* Zr2S (space group P63/mmc, hexagonal): PET-OMAD-S (machine-learned potential) lowest optical phonon at the zone centre (negative if imaginary) 66.88 cm⁻¹, mean linear thermal expansion coefficient at 300 K 6.923 10⁻⁶/K, thermal expansion coefficient across the c axis at 300 K 7.741 10⁻⁶/K, thermal expansion coefficient along the c axis at 300 K 5.288 10⁻⁶/K, mean Grüneisen parameter at 300 K 1.168, heat capacity at constant pressure at 300 K 69.33 J/(mol K)